Simulation summary

GGA-PBEsol run on Y2RhNiAl intermetallic, slab model of the (100) surface, around 8 Å in thickness, indices relative to the ordered structure's axes, outermost Al exchanged for Zn finished: calculated E_gap = 0.00 eV
HSE run on BeHg3Te4 (beryllium mercury telluride) (space group I-42m), (100) face, film 6.3 angstroms in thickness finished: calculated E_gap = 1.74 eV